## rhombohedral Ag4 Pt1 in R-3m
MACE-MPA-0 (machine-learned potential) results
cell volume V (hexagonal axes, 15 atoms): 258.6 Å³

## trigonal As1 I1 Mg2 in P3m1
PW91 results
unit cell volume: 111.6 Å³
number of atoms in the cell: 4

## orthorhombic Br1 Hg2 P3 in Pbcn
r2SCAN results
cell volume: 575.3 Å³
number of atoms in the cell: 24
volume per atom: 23.97 Å³

## rhombohedral C1 Si1 Ti1 W1 in R3m
r2SCAN results
conventional cell volume (hexagonal axes, 12 atoms): 156.8 Å³
volume per atom: 13.07 Å³